DFT results

| Compound | Space group | Functional | Result |
|---|---|---|---|
| tetragonal ScPt2Cd | P4/mmm, #123 | r²SCAN | conventional cell volume (4 atoms) 69.54 Å³; volume per atom 17.38 Å³ |
| tetragonal Zn3BeS4 | I-42m, #121 | r2SCAN+rVV10 | volume of the unit cell 287.8 Å³; number of atoms in the cell 16 |
| orthorhombic PtTiF4 | Cmcm, #63 | r2SCAN+U | unit cell volume (144 atoms) 1895 Å³; volume per atom 13.16 Å³ |
| Sn4Hg2S3Te3 | Pm | r²SCAN | unit cell volume (12 atoms) 358.2 Å³ |
| Ta3NbRu4 | I4/mmm | PBEsol | cell volume V 247.2 Å³; number of formula units Z 2; volume per atom 15.45 Å³ |
| Sb | Pm-3m | PBE | unit cell volume (1 atom) 29.98 Å³ |
| triclinic La12PuW5O36 | P-1, #2 | r²SCAN | cell volume V 846.7 Å³; number of formula units Z 1 |
| tetragonal TiFe3Al2 | P4/mmm, #123 | PET-OMat-S (machine-learned potential) | unit cell volume 73.74 Å³; number of atoms in the cell 6; volume per atom 12.29 Å³ |
| 4H-GaSe | - | PBE+D3(BJ) | cell volume (16 atoms) 393.5 Å³ |
| trigonal Y3BiSe4F4 | P3m1, #156 | r2SCAN+D3(BJ) | cell volume 229.0 Å³; number of formula units Z 1 |
| tetragonal Ta4VW2SnS2 | P4/mmm, #123 | r²SCAN | cell volume V 183.5 Å³; number of formula units Z 1 |
| InAlO3 | R3m | PBE | cell volume V (hexagonal axes) 168.5 Å³; number of atoms in the cell 15; volume per atom 11.24 Å³ |
| rhombohedral V16Cd8C11 | R-3m, #166 | r²SCAN | volume of the conventional unit cell (hexagonal axes) 2596 Å³; number of formula units Z 6 |
| cubic Cs2GeCl6 | Fm-3m, #225 | PBEsol | cell volume (36 atoms) 1050 Å³ |
| trigonal Li3LaBi2 | P-3m1, #164 | LDA | unit cell volume 137.4 Å³; number of formula units Z 1 |
| Re3ON | P63mc | r²SCAN | conventional cell volume 130.6 Å³; number of atoms in the cell 10 |